Simulation summary

Within hybrid DFT (HSE06), CrHfCN [P21/c] is found to have a density of states within about 0.4 eV of the Fermi level of 0.104 states/eV per atom, a spin polarisation near the Fermi level of 42.87 % and a largest spin moment on one atom of 2.620 μB.
Within r2SCAN + spin-orbit coupling, rhombohedral CaK2O8S2 [No. 166] is found to have a r2SCAN gap with the coupling of 6.77 eV.